r²SCAN+rVV10 gives Cs2RbBi2Cl9 (P321) a formation energy from the elements of -1.77 eV atom⁻¹.